{"compound": "ordered Ge0.5Si0.5O2", "space_group": "Cmmm, #65", "method": "rigid-ion Morse (force field)", "volume of the conventional unit cell (12 atoms) [Å³]": 106.4}
{"compound": "alpha-quartz GeO2", "space_group": "P3121, #152", "method": "PBE+D3", "unit cell volume (9 atoms) [Å³]": 123.6}
{"compound": "AuInSn", "space_group": "F-43m, #216", "method": "DFT (r2SCAN)", "unit cell volume [Å³]": 292.7, "number of formula units Z": 4, "volume per atom [Å³]": 24.39}
{"compound": "AgPb2Cl6", "space_group": "P42/mnm, #136", "method": "r2SCAN+rVV10", "cell volume V [Å³]": 523.8, "number of formula units Z": 2, "volume per atom [Å³]": 29.10}
{"compound": "SrIrGa3", "space_group": "I4mm, #107", "method": "DFT (r2SCAN)", "cell volume [Å³]": 203.6, "number of formula units Z": 2, "volume per atom [Å³]": 20.36}
{"compound": "NaAgZnSnS4", "space_group": "I-4, #82", "method": "DFT (PBEsol)", "conventional cell volume (16 atoms) [Å³]": 371.3, "volume per atom [Å³]": 23.21}
{"compound": "Ge6TeSe5", "space_group": "Cm, #8", "method": "DFT (PBEsol)", "volume of the unit cell (Z = 2) [Å³]": 541.0}
{"compound": "B2 LiPd", "method": "WC", "cell volume [Å³]": 25.61, "number of formula units Z": 1}
{"compound": "GeSi3", "space_group": "P-4m2, #115", "method": "DFT-LDA", "unit cell volume [Å³]": 81.84, "number of formula units Z": 1, "volume per atom [Å³]": 20.46}
{"compound": "Li2ZnGe", "space_group": "P63/mmc, #194", "method": "DFT (r2SCAN)", "volume of the unit cell (Z = 2) [Å³]": 129.4}
{"compound": "RbHg2", "space_group": "I41/amd, #141", "method": "DFT (r2SCAN)", "unit-cell volume [Å³]": 447.2, "number of atoms in the cell": 12, "volume per atom [Å³]": 37.27}
{"compound": "SrCaPd6Ga", "space_group": "Cm, #8", "method": "DFT (r2SCAN)", "cell volume V [Å³]": 334.6, "number of atoms in the cell": 18, "volume per atom [Å³]": 18.59}